Simulation summary

r²SCAN gives HfZr2Fe9 (space group #166) a volume scaling exponent of the magnetic moment of 0.91 and a bulk modulus of 156 GPa.
r²SCAN gives Ti2AuSn (space group #139) a volume scaling exponent of the magnetic moment of 0.71 and a bulk modulus of 129 GPa.
r²SCAN predicts that ScRu2 (space group #227) has a volume scaling exponent of the magnetic moment of 6.51 and a bulk modulus of 200 GPa.
r²SCAN predicts that Sr5Tl3 (space group #140) has a volume scaling exponent of the magnetic moment of -0.18 and a bulk modulus of 22.4 GPa.